Computed values

We ran HSE06+SOC on Cd0.3125Mg0.6875S0.8125Se0.1875/In0.25Ga0.75P on GaAs(110) (remark: this method failed a lab check: barrier for electrons) and found that its conduction-band edge of In0.25Ga0.75P above that of Cd0.3125Mg0.6875S0.8125Se0.1875 is 0.0629 eV. When the ZnO–CdZnO (Cd fraction 0.1875) heterointerface, coherently strained to (10−10)-oriented ZnO is calculated with HSE06+SOC, the conduction-band edge of Cd0.1875Zn0.8125O above that of ZnO is -0.426 eV, the calculated band gap E_g of ZnO is 2.47 eV and the calculated band gap E_g of Cd0.1875Zn0.8125O is 1.95 eV.